Simulation summary

At the DFT-r2SCAN level, cubic NbMn4In (space group F-43m) shows an interband ε2 (0.5 eV) of 95, an interband ε2 (0.75 eV) of 57, an interband ε2 (1 eV) of 45, an interband ε2 (1.25 eV) of 37, an interband ε2 (1.5 eV) of 37 and an interband ε2 (2 eV) of 30.
At the DFT-HSE06 level, tetragonal Fe2ZnAl (space group P4/mmm) shows a volume of 13.5 Å³ per atom.
At the r²SCAN+SOC level, holes in TlSb4F13 (space group I-4) (remark: The holes are so heavy that they may hop rather than move in bands, which the calculation assumes) shows a highest power factor over relaxation time (300 K) of 7.6 ×10¹⁰ W/(m K² s), a highest power factor over relaxation time (600 K) of 9.6 ×10¹⁰ W/(m K² s) and a highest power factor over relaxation time (900 K) of 10 ×10¹⁰ W/(m K² s).
At the r²SCAN+rVV10 level, tetragonal MgCd2ZnSe4 (space group I-4) shows a gap slope with pressure of 57.1 meV/GPa, a calculated gap slope with log volume of -3.21 eV, a calculated least direct gap slope with log volume of -3.21 eV and a hydrostatic bulk modulus of 56.2 GPa.
At the DFT-r2SCAN level, tetragonal ordered Hf0.5Ti0.5O2 (space group I-4m2) shows a hole mass (in the ab plane) of 2.9 m_e and a hole mass (along c) of 3.9 m_e.
According to DFT-r2SCAN, YCuAu4Zn2 (space group R-3m) has a colour CIELAB (L*) of 87, a colour CIELAB (a*) of 6, a colour CIELAB (b*) of 5 and a colour CIELAB (C*) of 8.
According to r²SCAN+U, Ba2NiTe4O10Cl2 (space group P-1) has a sizes of spin moments (with spin-orbit coupling, Ni) of 1.67 μB.
At the DFT-r2SCAN level, monoclinic Sr2InRuO6 (space group P21/c) (at a temperature of 600 K) shows a lattice thermal conductivity (a) of 2.0 W/(m K), a lattice thermal conductivity (b) of 2.0 W/(m K) and a lattice thermal conductivity (c) of 2.1 W/(m K).
According to DFT-r2SCAN, tetragonal Y3Mg4Ag (space group P4/mmm) has a calculated band gap of 0.00 eV.
According to DFT-r2SCAN, cubic ScRuNiIn (space group F-43m) (remark: without LO-TO splitting) has a highest zone-center phonon frequency of 241 cm⁻¹.
According to DFT-HSE06, orthorhombic Cs2Tl2NiSn2Te9 (space group Fmmm) has a calculated band gap of 0.64 eV.
At the r²SCAN and r²SCAN+rVV10 level, monoclinic arsenic(III) selenide (space group P21/m) (remark: has imaginary modes) shows an electronic permittivity of 20.2, a refractive index of 4.49, a birefringence of 1.555, a reflectance below the gap of 0.404, an electronic polarisability of 24.7 Å³ per formula unit and a highest polar longitudinal frequency of 256 cm-1. As measured, As2Se3 (amorphous) has a refractive index of 2.7 (at 24690 nm). As measured, As2Se3 (phase not stated) has an electronic permittivity of 8.8 (along c, 300 K).
At the PET-OMat-S (machine-learned potential) level, CoCu7 (space group P2/m) shows a volume of 11.7 Å³ per atom.
According to PET-OMAD-S (machine-learned potential), CsNaH4N2 (space group Pm) has a lowest optical phonon at the zone centre (negative if imaginary) of -348.8 cm⁻¹.
According to DFT-HSE06, a random alloy of Mg0.857Zn0.143V2O6 (space group C2/m) has a calculated band gap with spin-orbit coupling of 4.10 eV, a calculated least direct gap of 4.12 eV and a calculated gap bowing of 0.14 eV.
At the r²SCAN+rVV10 with HSE06 band edges level, interstitial H in Cs2CdSn3Se8 (space group P212121) (in the growth that favours it most) shows a formation energy with Fermi level at valence band top (charge +1) of 0.06 eV and a formation energy with Fermi level at valence band top (charge -1) of 3.57 eV.
According to DFT-r2SCAN, the orthorhombic NbVP(210) surface (space group Pnma) (P termination above Nb) has a work function of 4.31 eV.
According to Boltzmann equation in PET-MAD, on a structure that the potential relaxed and DFT didn't, CuPt-ordered Ga0.5Al0.5As (space group R3m) (temperature: 300) has a mean lattice thermal conductivity at 300 K by the Boltzmann equation in a learned potential of 40.06 W/(m K), a lattice thermal conductivity in its best direction at 300 K by the Boltzmann equation in a learned potential of 42.47 W/(m K), a lattice thermal conductivity in its worst direction at 300 K by the Boltzmann equation in a learned potential of 35.25 W/(m K), a ratio of the best direction's lattice thermal conductivity to the worst's at 300 K by the Boltzmann equation in a learned potential of 1.20, a mean lattice thermal conductivity with one isotope of each element at 300 K by the Boltzmann equation in a learned potential of 40.77 W/(m K) and a mean width of the phonons, as a share of their frequency, at 300 K by the Boltzmann equation in a learned potential of 0.35 %. As measured, Ga0.5Al0.5As (alloy, F-43m) has a thermal conductivity of 11 W/(m K) (alloy).
According to DFT-r2SCAN, rhombohedral RaGa2Sb2O7 (space group R32) has an electron mass (in the ab plane) of 0.68 m_e and an electron mass (along c) of 34 m_e.
According to DFT-r2SCAN, hexagonal Zr6NbBi2 (space group P-62m) has a field gradient Vzz (Nb) of 3.68 ×10²¹ V/m², a field gradient's asymmetry (Nb) of 0.00, a quadrupole coupling size (Nb) of 28.5 MHz, a highest NQR line (Nb) of 4.75 MHz, a field gradient Vzz (Bi) of 3.49 ×10²¹ V/m² and a field gradient's asymmetry (Bi) of 0.00.
At the DFT-r2SCAN level, rhombohedral LiScSeS (space group R3m) shows a nearest neighbours (Sc–S) of 2.60 Å, a nearest neighbours (Li–S) of 2.68 Å and a nearest neighbours (Sc–Se) of 2.69 Å.
At the DFT-r2SCAN level, CsNaC2 (space group Pbcm) shows a field gradient Vzz (Cs) of -2.03 ×10²¹ V/m², a field gradient's asymmetry (Cs) of 0.25, a quadrupole coupling size (Cs) of 0.168 MHz, a highest NQR line (Cs) of 0.036 MHz, a field gradient Vzz (Na) of 0.84 ×10²¹ V/m² and a field gradient's asymmetry (Na) of 0.50.
At the DFT-PBEsol level, Nb5Ge (space group Cmmm) shows a density of states within about 0.4 eV of the Fermi level of 0.858 states/eV per atom.
According to DFT-HSE06, rhombohedral ZrS2Br12 (space group R-3m) has a calculated band gap of 2.59 eV.
According to DFT-r2SCAN, tetragonal Rh2TaGe (space group I4/mmm) has a resistivity times mean free path along worst axis of 13.4 ×10⁻¹⁶ Ω m².
According to r²SCAN+U, Cr-jarosite KCr3(SO4)2(OH)6 has a Curie Weiss temperature of -19 K. As measured, it has a Curie-Weiss temperature of -70 K (jarosite).
According to r²SCAN+rVV10, monoclinic Bi3InSn2Se8 (space group C2/m) (at a temperature of 300 K) has a median free path (heat carriers) of 18 nm, a median speed (heat carriers) of 1.4 km/s and a median lifetime (heat carriers) of 11 ps.
According to DFT-HSE06, the point defect S_{Hf} in HfO2 glass (remark: this method failed its lab check; a learned potential made the glass) has a standard deviation over sites of the transition level above valence band (+2/+1) of 0.21 eV, a standard deviation over sites of the transition level above valence band (+1/0) of 0.34 eV, a standard deviation over sites of the transition level above valence band (0/-1) of 0.36 eV and a standard deviation over sites of the transition level above valence band (+2/0) of 0.11 eV.
According to r²SCAN+rVV10, SiC0.515 glass (mass density 2.531 g cm⁻³) (remark: a learned potential made the glass) has a harmonic heat capacity (100 K) of 0.218 J/(g K), a harmonic heat capacity (150 K) of 0.394 J/(g K), a harmonic heat capacity (200 K) of 0.542 J/(g K), a harmonic heat capacity (250 K) of 0.659 J/(g K), a harmonic heat capacity (300 K) of 0.749 J/(g K) and a harmonic heat capacity (400 K) of 0.869 J/(g K).
According to rev-vdW-DF2, hexagonal ordered Ga0.5Al0.5Se (space group P-6m2) (-2% (0001) biaxial strain) has a mean electron effective mass of 0.55 electron masses.
At the r²SCAN+rVV10 level, CaMg2Bi2(0001) (P-3m1)/InSe(0001) (P63/mmc) shows a work of separation of 0.34 J/m² and a shortest distance across of 2.98 Å.
At the DFT-r2SCAN level, tetragonal MgPdAs (space group P4/nmm) shows an electrons per atom (filled shells, Pd 4d) of 9.4, a band centre from the Fermi level (filled shells, Pd 4d) of -3.30 eV, an electrons per atom (filled shells, As 4s) of 1.7, a band centre from the Fermi level (filled shells, As 4s) of -11.44 eV, an electrons per atom (filled shells, As 4p) of 4.2 and a band centre from the Fermi level (filled shells, As 4p) of -3.52 eV.